Simulation summary

La4GeTeSe2 (P2/m, #10) was studied in r²SCAN+rVV10, where its permittivity at 633 nm (ε1) equals 3.4 and its permittivity at 633 nm (ε2) equals 6.3.
Ba5Mg4Ag4 (I4/m, #87) was studied in r2SCAN, where its permittivity at 633 nm (ε1) equals -8.9 and its permittivity at 633 nm (ε2) equals 13.
Within r2SCAN, Ti5Fe4Ni (P4/mmm) is found to have a permittivity at 633 nm (ε1) of 6.1 and a permittivity at 633 nm (ε2) of 25.
Within r2SCAN, ZnAl8 (I4/mmm, #139) is found to have a permittivity at 633 nm (ε1) of -48 and a permittivity at 633 nm (ε2) of 49.